Simulation summary

* Mg2Ni2Al in Immm: BEEF-vdW cell volume 156.7 Å³, number of atoms in the cell 10
* zinc-blende SnC: AM05+SOC volume of the conventional unit cell 128.6 Å³, number of atoms in the cell 8
* Sn2BaO3 in Cmcm: SCAN unit cell volume 495.6 Å³, number of formula units Z 4, volume per atom 20.65 Å³
* V6BC3 in Amm2: r2SCAN meta-GGA unit cell volume (Z = 2) 185.3 Å³
* Ge6S5Te in C2/m: DFT (PBEsol) volume of the unit cell 484.4 Å³, number of atoms in the cell 24
* NbReS2Br2 in Imm2: r²SCAN+rVV10 conventional cell volume (Z = 4) 502.3 Å³
* Ga5InP6 in Cm: GFN1-xTB (tight binding) unit cell volume (24 atoms) 549.8 Å³
* CdZnS2 in P3m1: Stillinger-Weber (force field) volume of the conventional unit cell (8 atoms) 177.2 Å³, volume per atom 22.14 Å³
* Fe4MgCu3O12 in Im-3: r²SCAN+U unit cell volume 390.4 Å³, number of formula units Z 2
* A15 IrV3: r²SCAN+D3 unit cell volume 105.9 Å³, number of atoms in the cell 8
* GaIrTiZn in F-43m: WC unit cell volume (Z = 4) 228.2 Å³
* Nb4CuSe8 in C2/m: r²SCAN+rVV10 cell volume V (Z = 2) 534.6 Å³
* Heusler AlPd2Sc: DFT-LDA unit cell volume (16 atoms) 243.0 Å³, volume per atom 15.19 Å³
* TaMo in R-3m: MACE-MPA-0 (machine-learned potential) unit cell volume (hexagonal axes) 102.6 Å³, number of atoms in the cell 6
* Ni8NbSc3 in R3m: r2SCAN meta-GGA unit-cell volume (hexagonal axes) 475.6 Å³, number of formula units Z 3
* Pt2Co5 in C2/m: EAM (force field) unit cell volume 168.0 Å³, number of formula units Z 2